SevenNet-0 (machine-learned potential) gives Hf₂ZrCN in No. 160 a volume of the conventional unit cell (hexagonal axes, 15 atoms) of 224.6 Å³.